First-principles data

| Compound | Symmetry | Theory | Near-Fermi-level density of states (DOS, window half-width ≈ 0.4 eV) [states/eV per atom] | G_VRH [GPa] | Polycrystalline Young's modulus (Hill) [GPa] | Polycrystalline Poisson's ratio ν (Hill average) | Longitudinal acoustic velocity (polycrystalline average) [km/s] | vt (polycrystal) [km/s] |
|---|---|---|---|---|---|---|---|---|
| Cu8Sn3 | C2/m, No. 12 | DFT (PBEsol) | 0.303 | 25.86 | 72.41 | 0.400 | 4.109 | 1.678 |